monoclinic Sc$_4$GeTe$_4$ (space group C2/m), temperature: 300, mass of: Sc, mass: 127.6 by Boltzmann equation in r2SCAN, with Sc's mass set to 127.6 (remark: without scattering by electrons) => orientation-averaged phonon thermal conductivity at 300 K from the Boltzmann transport equation using r²SCAN and a modified mass for one element 3.64 W/m·K, lattice thermal conductivity along the most conductive direction at 300 K (BTE, r2SCAN, atomic mass of one element changed) 4.97 W/m·K, smallest principal component of the lattice thermal conductivity tensor at 300 K from the Boltzmann transport equation with r²SCAN and a modified mass for one element 2.90 W/m·K, κ$_{lat}$ anisotropy ratio (max/min) at 300 K from the r2SCAN phonon BTE with mass substitution on a single element 1.71, direction-averaged κ$_L$ at 300 K without isotope scattering (r2SCAN phonon BTE, modified atomic mass for one element) 3.70 W/m·K, a-axis lattice thermal conductivity κ$_{lat}$ at 300 K with mass substitution on one element (r2SCAN, phonon BTE) 2.92 W/m·K
rhombohedral BiCdO$_3$ (space group R3), temperature: 300, mass of: Cd, mass: 65.4 by Boltzmann equation in r2SCAN, with Cd's mass set to 65.4 => orientation-averaged phonon thermal conductivity at 300 K from the Boltzmann transport equation using r²SCAN and a modified mass for one element 2.84 W/m·K, lattice thermal conductivity along the most conductive direction at 300 K (BTE, r2SCAN, atomic mass of one element changed) 3.05 W/m·K, smallest principal component of the lattice thermal conductivity tensor at 300 K from the Boltzmann transport equation with r²SCAN and a modified mass for one element 2.40 W/m·K, κ$_{lat}$ anisotropy ratio (max/min) at 300 K from the r2SCAN phonon BTE with mass substitution on a single element 1.27, direction-averaged κ$_L$ at 300 K without isotope scattering (r2SCAN phonon BTE, modified atomic mass for one element) 2.84 W/m·K, mean relative phonon linewidth at 300 K (BTE, r2SCAN, one element's mass changed) 4.50 %
Hg2Ge2AsP3 (space group C2), temperature: 300, mass of: Hg, mass: 112.4 by Boltzmann equation in r2SCAN, with Hg's mass set to 112.4 (remark: without scattering by electrons) => orientation-averaged phonon thermal conductivity at 300 K from the Boltzmann transport equation using r²SCAN and a modified mass for one element 2.99 W/m·K, lattice thermal conductivity along the most conductive direction at 300 K (BTE, r2SCAN, atomic mass of one element changed) 3.16 W/m·K, smallest principal component of the lattice thermal conductivity tensor at 300 K from the Boltzmann transport equation with r²SCAN and a modified mass for one element 2.90 W/m·K, κ$_{lat}$ anisotropy ratio (max/min) at 300 K from the r2SCAN phonon BTE with mass substitution on a single element 1.09, direction-averaged κ$_L$ at 300 K without isotope scattering (r2SCAN phonon BTE, modified atomic mass for one element) 3.00 W/m·K, a-axis lattice thermal conductivity κ$_{lat}$ at 300 K with mass substitution on one element (r2SCAN, phonon BTE) 2.96 W/m·K
triclinic CaAs$_2$P (space group P$\bar{1}$), temperature: 300, mass of: P, mass: 74.9 by Boltzmann equation in r2SCAN+rVV10, with P's mass set to 74.9 (remark: without scattering by electrons) => orientation-averaged phonon thermal conductivity at 300 K from the Boltzmann transport equation using r²SCAN and a modified mass for one element 3.33 W/m·K, lattice thermal conductivity along the most conductive direction at 300 K (BTE, r2SCAN, atomic mass of one element changed) 4.44 W/m·K, smallest principal component of the lattice thermal conductivity tensor at 300 K from the Boltzmann transport equation with r²SCAN and a modified mass for one element 2.46 W/m·K, κ$_{lat}$ anisotropy ratio (max/min) at 300 K from the r2SCAN phonon BTE with mass substitution on a single element 1.81, direction-averaged κ$_L$ at 300 K without isotope scattering (r2SCAN phonon BTE, modified atomic mass for one element) 3.34 W/m·K, a-axis lattice thermal conductivity κ$_{lat}$ at 300 K with mass substitution on one element (r2SCAN, phonon BTE) 2.63 W/m·K
tetragonal ordered Mg$_{0.25}$Zn$_{0.75}$Te (space group I$\bar{4}$2m), temperature: 300, mass of: Mg, mass: 65.4 by Boltzmann equation in r2SCAN+rVV10, with Mg's mass set to 65.4 => orientation-averaged phonon thermal conductivity at 300 K from the Boltzmann transport equation using r²SCAN and a modified mass for one element 12.27 W/m·K, lattice thermal conductivity along the most conductive direction at 300 K (BTE, r2SCAN, atomic mass of one element changed) 12.44 W/m·K, smallest principal component of the lattice thermal conductivity tensor at 300 K from the Boltzmann transport equation with r²SCAN and a modified mass for one element 11.94 W/m·K, κ$_{lat}$ anisotropy ratio (max/min) at 300 K from the r2SCAN phonon BTE with mass substitution on a single element 1.04, direction-averaged κ$_L$ at 300 K without isotope scattering (r2SCAN phonon BTE, modified atomic mass for one element) 12.63 W/m·K, mean relative phonon linewidth at 300 K (BTE, r2SCAN, one element's mass changed) 1.08 %
tetragonal lanthanum oxytelluride (La$_2$O$_2$Te) (space group I4/mmm), temperature: 300, mass of: O, mass: 36.0 by Boltzmann equation in r2SCAN, with O's mass set to 36 => orientation-averaged phonon thermal conductivity at 300 K from the Boltzmann transport equation using r²SCAN and a modified mass for one element 7.35 W/m·K, lattice thermal conductivity along the most conductive direction at 300 K (BTE, r2SCAN, atomic mass of one element changed) 9.26 W/m·K, smallest principal component of the lattice thermal conductivity tensor at 300 K from the Boltzmann transport equation with r²SCAN and a modified mass for one element 3.53 W/m·K, κ$_{lat}$ anisotropy ratio (max/min) at 300 K from the r2SCAN phonon BTE with mass substitution on a single element 2.62, direction-averaged κ$_L$ at 300 K without isotope scattering (r2SCAN phonon BTE, modified atomic mass for one element) 7.46 W/m·K, mean relative phonon linewidth at 300 K (BTE, r2SCAN, one element's mass changed) 1.17 %